DFT results

Formula & Space group & Theory & Result \\
\hline
Na$_{2}$MgO$_{2}$ & Pnma & r2SCAN & unit cell volume (Z = 4) 255.4 Å³ \\
sodium monophosphide & P2$_{1}$2$_{1}$2$_{1}$ & r2SCAN & unit cell volume (16 atoms) 340.0 Å³ \\